DFT-PBEsol run on Al2SbBi (R3m) finished: unit cell volume (hexagonal axes, Z = 3) = 365.7 Å³, volume per atom = 30.48 Å³